| formula | symmetry | case | functional | remark | ω$_{max}$(Γ) [1/cm] | measured |
|---|---|---|---|---|---|---|
| β1-Cu3Al | Fm-3m | +1.5% uniaxial strain along [111] | HSE06 hybrid DFT | without LO-TO splitting | 283 | - |
| AuFeO$_{2}$ | R-3m, #166 | - | SevenNet-0 (machine-learned potential) | without LO-TO splitting | 468 | - |
| Al$_{2}$InO$_{6}$Y | R-3, #148 | - | r2SCAN meta-GGA | without LO-TO splitting | 683 | - |
| VO2 | C2/c | - | r²SCAN+U | without LO-TO splitting | 806 | VO2 (low-temperature phase, P21/c): highest zone-centre phonon = 710 cm⁻¹ (infrared-active, E perpendicular to a_m, infrared spectroscopy) |
| Ti$_{2}$VW$_{3}$ | P4/mmm, #123 | - | HSE06 hybrid DFT | without LO-TO splitting | 266 | - |
| Ag$_{4}$O$_{3}$S$_{3}$ | P1, #1 | under biaxial strain of +2% in the (100) plane | DFT (PBEsol) | without LO-TO splitting | 510 | - |
| Br$_{2}$CdCl$_{2}$K$_{2}$ | C2/m, #12 | under biaxial strain of -2.25% in the (001) plane | DFT (PBEsol) | without LO-TO splitting | 224 | - |
| A15 vanadium-gallium | Pm-3n, #223 | - | GAM | without LO-TO splitting | 303 | - |
| C$_{26}$H$_{10}$N$_{4}$ | P-1, #2 | pressure: 2 GPa | r²SCAN+D3(BJ) | without LO-TO splitting | 3225 | - |
| AgAuCuIn | I-4m2, #119 | - | DFT (PBEsol) | without LO-TO splitting | 163 | - |
| CdSSe$_{3}$Zn$_{3}$ | Cm, #8 | - | Stillinger-Weber (force field) | without LO-TO splitting | 431 | - |
| AuCuHfZn | F-43m, #216 | - | r2SCAN meta-GGA | without LO-TO splitting | 153 | - |
| CsPb$_{2}$Rb$_{3}$Sb$_{4}$ | Amm2, #38 | - | MACE-MPA-0 (machine-learned potential) | without LO-TO splitting | 168 | - |
| potassium triniobate | Cmcm, #63 | - | r²SCAN+D3 | without LO-TO splitting | 999 | - |
| AlAuZn$_{2}$ | I-4m2, #119 | - | PET-OMat-S (machine-learned potential) | without LO-TO splitting | 222 | - |
| BaCrCu$_{2}$S$_{4}$ | I222, #23 | - | r2SCAN meta-GGA | has imaginary modes; without LO-TO splitting | 404 | - |